formula; space group; system; method; remark; result
Al2SbAs; I-42d; V on Al's site; r²SCAN+rVV10, against HSE06's band edges; -; "acceptor level position above E_v 1.36 eV; depth of the defect's deepest level from the nearer band edge 0.47 eV"
HgAtF; P-1; -; r²SCAN shifted to the HSE06 gap+SOC; -; "refractive index along the b axis at 589 nm 1.99; n (λ = 589 nm, E at 33° to c) 2.55; refractive index n at 41° from [100] (λ = 589 nm) 3.13"
LaMg2VN4; Pmn21; -; r2SCAN; signs depend on the cell's orientation; "33 component of the linear electro-optic tensor r 5.03 pm/V; 51 component of the linear electro-optic tensor r -2.05 pm/V; 13 component of the linear electro-optic tensor r -1.27 pm/V; 42 component of the linear electro-optic tensor r -0.82 pm/V; 23 component of the linear electro-optic tensor r -0.73 pm/V"
La2GeI2; R-3m; As_Ge, at the allowed chemical potentials that minimize its formation energy; r²SCAN+rVV10 with HSE06 band edges; Its formation energy is below zero at every Fermi level, so either the crystal takes up this defect in bulk, or a competing phase that would limit it isn't listed; "defect formation energy of the +1 charge state for E_F at the valence band edge -0.88 eV; defect formation energy of the 0 charge state for E_F at the valence band edge -0.19 eV"
Co2(OH)3Cl; C2/m; absolute temperature 300 K; r²SCAN+U; -; percentage ratio of third-order to harmonic forces under classical thermal sampling 19
Al7P6Sb; Cm; external pressure of 2 GPa; r²SCANh; -; calculated E_g (direct) 1.239 eV
spinel Ni2GeO4; -; -; r²SCAN+U; -; "oxygen 2p occupation number per atom 5.1; occupied O 2p band center relative to the valence band maximum -3.45 eV"
Ba2MgBiAs; Cmc21; -; r²SCAN+rVV10 and r²SCAN; -; "maximum thickness-shear electromechanical coupling coefficient k² 7.9 %; maximum effective transverse piezoelectric coefficient e_31,f 0.52 C/m²; maximum harvesting FOM (e_31,f)²/(ε_0ε_r) 1.8 GPa"
KMgBi; P4/nmm; hole transport; r²SCAN+SOC; The undoped crystal's own electrons and holes change the coefficient by 10 μV/K or more up to 10¹⁸ per cm³ at 600 K and up to 10¹⁹ at 900 K, and the second set's often at heavier doping and lower temperature too. Those values, of which some even have their sign reversed, hang on the gap, and on giving electrons and holes the same relaxation time. r2SCAN usually makes a gap too narrow. HSE06 gives these bands a gap of 0.46 eV; "Seebeck coefficient at 600 K and a carrier concentration of 1e+18 cm⁻³ 475 μV K⁻¹; Seebeck coefficient at 600 K and a carrier concentration of 1e+19 cm⁻³ 322 μV K⁻¹; Seebeck coefficient at 600 K and a carrier concentration of 1e+20 cm⁻³ 137 μV K⁻¹; Seebeck coefficient at 600 K and a carrier concentration of 1e+21 cm⁻³ 60 μV K⁻¹"
Y2AsO; Pmmn; -; r2SCAN; -; compression modulus 92 GPa
OsGa2; Fddd; -; r²SCAN+SOC; -; "spin splitting ΔE_VB 0.00 meV; k-linear spin-splitting coefficient of the valence band 0.00 eV Å; SOC-induced conduction-band spin splitting 0.00 meV; spin-splitting coefficient α for conduction electrons 0.00 eV Å"
NbPtGa; F-43m; holes; r²SCAN+SOC; The undoped crystal's own electrons and holes change the coefficient by 10 μV/K or more up to 10¹⁸ per cm³ at 600 K and up to 10¹⁹ at 900 K, and the second set's often at heavier doping and lower temperature too. Those values hang on the gap, and on giving electrons and holes the same relaxation time. HSE06 gives these bands a gap of 0.92 eV; "maximum power factor per unit relaxation time (PF/τ) at 300 K 27 ×10¹⁰ W/(m K² s); maximum power factor per unit relaxation time (PF/τ) at 600 K 70 ×10¹⁰ W/(m K² s); maximum power factor per unit relaxation time (PF/τ) at 900 K 110 ×10¹⁰ W/(m K² s)"
Cs2NpO2Cl4; C2/m; -; r²SCAN+rVV10 shifted to the HSE06 gap; -; "long-wavelength refractive index 1.72; electronic part of the relative permittivity (ε_el) 2.94; optical constant n at 589 nm 1.74; zero-frequency electronic birefringence Δn(0) 0.023; birefringence at 589 nm 0.039; Abbe value 36"
SrCu2O3; Pmmn; -1.5% uniaxial strain along [001], other dimensions held; PBEsol; without LO-TO splitting; top zone-centre optical mode 620 cm⁻¹
TiNbPd4; C2/m; -; PBEsol; -; Nb-site bond length averaged over the 12 nearest neighbours 2.767 Å
RuCu2Ti; F-43m; -; PBEsol; -; lowest Γ-point phonon frequency excluding acoustic modes (imaginary reported as negative) 158.8 cm⁻¹
(0 0 1)-oriented RuAsTe surface; P21/c; Te termination above As; r2SCAN; -; calculated surface bandgap E_g 0.00 eV
Ag2GaAlTe4; I-4; -; r²SCAN+rVV10; -; "vibrational Helmholtz energy A_vib at 50 K 23 meV per atom; vibrational Helmholtz energy A_vib at 100 K 15 meV per atom; vibrational Helmholtz energy A_vib at 200 K -13 meV per atom; vibrational Helmholtz energy A_vib at 298 K -52 meV per atom; vibrational Helmholtz energy A_vib at 600 K -216 meV per atom; vibrational Helmholtz energy A_vib at 1000 K -494 meV per atom"
Ba3Al2C3; P-62m; -; vdW-DF3-opt2; -; net spin moment 0.00 Bohr magnetons per atom
Sr4PdPt; P4/mmm; -; r2SCAN; -; "σ_abs/V for a small spherical nanoparticle in water at λ = 400–700 nm 45 μm²/μm³; σ_abs/V for a small spherical nanoparticle in water at λ = 700–1350 nm 5.3 μm²/μm³"
Cs4RuO5; C2; -; r2SCAN; -; "cesium 5p occupation number per atom 5.9; occupied Cs 5p band center relative to the valence band maximum -8.78 eV; ruthenium 4d occupation number per atom 5.4; occupied Ru 4d band center relative to the valence band maximum -5.01 eV; oxygen 2p occupation number per atom 5.0; occupied O 2p band center relative to the valence band maximum -2.77 eV"
YTh3O8; C2/m; -; r2SCAN; -; μ_0M 0.068 T
BaCuIO6; P312; -; r²SCAN shifted to the HSE06 gap; -; "long-wavelength refractive index 2.01; electronic part of the relative permittivity (ε_el) 4.05; optical constant n at 589 nm 2.14; zero-frequency electronic birefringence Δn(0) 0.179; birefringence at 589 nm 0.272; Abbe value 7.9"
CsRbAu2O4; Amm2; external pressure of 1 GPa; HSE06; -; lowest Γ-point phonon frequency excluding acoustic modes (imaginary reported as negative) 52.91 cm⁻¹